Calculated properties

With HSE06, we obtain for a (01-12)-oriented surface of V2Nb2BaO11 in R-3m, rhombohedral (terminated by half a plane of O over O, from the bulk band edges) a surface IP of 9.86 eV.
With HSE06, we obtain for a (021)-oriented surface of SmBr3 in Cmcm, orthorhombic (terminated by Br over Sm, from the bulk band edges) (remark: 4f levels left out) a surface IP of 7.66 eV.
With r2SCAN, we obtain for a (11-20)-oriented surface of GaZnON in P3m1, trigonal a surface IP of 5.88 eV.
Calculations on a (100)-oriented surface of CaLi2SiS4 in I-42m, tetragonal with r2SCAN yield a surface IP of 6.74 eV.
Calculations on a (110)-oriented surface of Nb2CaO4 in Pbcm, orthorhombic (terminated by 2 Nb over 4 O and Ca, from the bulk band edges) with r2SCAN yield a surface IP of 3.66 eV.
With r2SCAN, we obtain for the (010) surface of Cs3NaCu2Te2S in Cmcm a surface IP of 3.49 eV.
Calculations on a (100)-oriented surface of alpha-V2O5 in Pmmn, orthorhombic (slab thickness = 3.5 Å) with PBEsol yield a surface IP of 7.66 eV.
Calculations on a (100)-oriented surface of half-Heusler RhScTe (terminated by half a plane of Rh over ScTe, from the bulk band edges) with r2SCAN yield a surface IP of 3.71 eV.
Calculations on an ultrathin sheet of UO2F2 in R-3m, rhombohedral (4 ML) with LDA+SOC yield a surface IP of 8.84 eV.
Calculations on a (100)-oriented surface of hilgenstockite (Ca4O9P2) (terminated by Ca over CaO, 2 O and O, from the bulk band edges) with HSE06 yield a surface IP of 5.79 eV.
With r2SCAN+rVV10, we obtain for the (001) surface of CuInSnSe4 in I-4 (ending in 2 Se over CuIn, from the bulk band edges) a surface IP of 5.53 eV.
With r2SCAN+U, we obtain for the (011) surface of Cs2CrH4F10 in P21/c (ending in HF (out of CsH2F) over HF2, CsH (out of CsH2F) and F, from the bulk band edges) a surface IP of 8.05 eV.
With HISS, we obtain for the (11-20) surface of YAgSe2 in P-3m1 (16.1 Å film) a surface IP of 6.09 eV.
Calculations on a (11-1)-oriented surface of WInO4 in P21/c, monoclinic (terminated by O over O and In2W2O4, from the bulk band edges) with r2SCAN+U yield a surface IP of 5.49 eV.
With HSE06, we obtain for a (010)-oriented surface of SnGeO4 in Cmmm, orthorhombic (terminated by O over SnGeO2, from the bulk band edges) a surface IP of 9.00 eV.
Calculations on the (11-20) surface of KCaBiI6 in P312 (3.9 Å film) with HSE12s yield a surface IP of 6.83 eV.
Calculations on a (010)-oriented surface of Al2Se3 in Cc, monoclinic (terminated by AlSe3 over Al, from the bulk band edges) with HSE06 yield a surface IP of 6.84 eV.
With r2SCAN+rVV10, we obtain for the (01-18) surface of MgHgSe2 in R3m (ending in MgSe (out of MgHgSe2) over MgHgSe2, from the bulk band edges) a surface IP of 5.99 eV.
Calculations on a (10-10)-oriented surface of 2H-SiC with r2SCAN+rVV10 yield a surface IP of 5.80 eV. Experiment gives SiC (phase not stated) a surface ionisation energy of 6.5 eV (approximate value).
Calculations on the (010) surface of Dy2Cu(SO4)2(TeO3)2 in P-1 (ending in O over O and Te, from the bulk band edges) with HSE06 (remark: 4f levels left out) yield a surface IP of 8.34 eV.
Calculations on a (101)-oriented surface of Ba8Al10O41B12 in P-1, triclinic (terminated by 2 Al (out of Al2O3B3) over 2 O (out of O3B), 2 O, OB (out of O3B), O3B3 (out of Al2O3B3) and O, from the bulk band edges) with r2SCAN yield a surface IP of 7.15 eV.
Calculations on a (100)-oriented surface of PbCs2Cl2At2 in I4/mmm, tetragonal (slab thickness = 14.1 Å) with HSEsol yield a surface IP of 5.60 eV.
Calculations on a (001)-oriented surface of MgBaF4 in Cmcm, orthorhombic (terminated by half a plane of F over BaMgF, from the bulk band edges) with r2SCAN yield a surface IP of 8.65 eV.
Calculations on a (010)-oriented surface of URb2F6 in Cmcm, orthorhombic (terminated by 2 F over 2 Rb, from the bulk band edges) with HSE06 yield a surface IP of 5.24 eV.
With r2SCAN, we obtain for a (010)-oriented surface of Rh2O3(II)-type In2O3 (terminated by O over 2 O, from the bulk band edges) a surface IP of 7.57 eV. Measurements on In2O3 (Ia-3) find a surface ionisation energy of 8.15 eV.
With r2SCAN, we obtain for a (001)-oriented surface of MgN6 in Fddd, orthorhombic a surface IP of 6.77 eV.
With r2SCAN+rVV10, we obtain for a (100)-oriented surface of rocksalt BaSe in Fm-3m, cubic a surface IP of 4.47 eV. As measured, BaSe (cubic, Fm-3m) has a surface ionisation energy of 4.7 eV (298 K, photoelectric threshold).
With r2SCAN+U, we obtain for the (001) surface of BaCoTeO6 in C2 (ending in half a plane of Ba over 3 O, from the bulk band edges) a surface IP of 3.91 eV.
Calculations on a (001)-oriented surface of Ti2Ca3O7 in I4/mmm, tetragonal (terminated by O over Ca, from the bulk band edges) with r2SCAN yield a surface IP of 4.81 eV.
Calculations on a (10-1)-oriented surface of Al2Ca2SiO7 in P21, monoclinic (terminated by O over AlO, from the bulk band edges) with r2SCAN yield a surface IP of 6.96 eV.
With r2SCAN, we obtain for a (001)-oriented surface of GdSO5H in P21/c, monoclinic (terminated by O over H, 2 O and S, from the bulk band edges) a surface IP of 8.32 eV.
With HSE06, we obtain for a (001)-oriented surface of cristobalite SiO2 in P41212, tetragonal (terminated by O over Si, from the bulk band edges) a surface IP of 11.11 eV. In experiments on SiO2 (amorphous), the surface ionisation energy is 9.4 eV.